| Compound | Space group | Functional | Result |
|---|---|---|---|
| Tb₂EuPd₃ | No. 62 | PBE+U | conventional cell volume (24 atoms) 572.4 Å³ |
| Nb₂MoN₃ | No. 71 | DFT-LDA | conventional cell volume 121.5 Å³; number of formula units Z 2 |
| BaSe2Mo2O11 | Cmc21 | GGA-PBEsol | conventional cell volume 980.3 Å³; number of atoms in the cell 64 |
| ZrSnS₄ | No. 10 | r2SCAN+rVV10 | conventional cell volume (6 atoms) 138.8 Å³; volume per atom 23.13 Å³ |
| CaNiO₂ | No. 123 | TPSS | conventional cell volume 45.70 Å³; number of atoms in the cell 4 |
| dysprosium arsenate | No. 141 | HSE | conventional cell volume (24 atoms) 313.9 Å³ |
| TiVO₄ | No. 8 | r2SCAN+U | conventional cell volume (Z = 2) 135.5 Å³ |
| La₂NiZn | No. 11 | r2SCAN+rVV10 | conventional cell volume 197.8 Å³; number of atoms in the cell 8 |
| Ta2NbN3 | P-6m2 | GGA-PBE | conventional cell volume 65.48 Å³; number of formula units Z 1 |
| Hf₅P₄ | No. 87 | BEEF-vdW | conventional cell volume 377.3 Å³; number of atoms in the cell 18 |
| CaYO₂(NO₂) | No. 8 | HSE | conventional cell volume 194.9 Å³; number of atoms in the cell 14 |
| La₂Si₃O₉ | No. 176 | r²SCAN | conventional cell volume (Z = 2) 405.2 Å³ |
| Cd₂MgZn₃O₆ | No. 1 | r²SCAN | conventional cell volume 159.2 Å³; number of atoms in the cell 12 |
| ZnAl2Si2 | C2/m | r²SCAN | conventional cell volume 2795 Å³; number of atoms in the cell 160 |
| Pb₂Zn₂SeSTe₂ | No. 156 | GGA-PBEsol | conventional cell volume (8 atoms) 256.6 Å³; volume per atom 32.08 Å³ |
| BiSc3In2N6 | P3m1 | GGA-PBEsol | conventional cell volume 149.4 Å³; number of formula units Z 1 |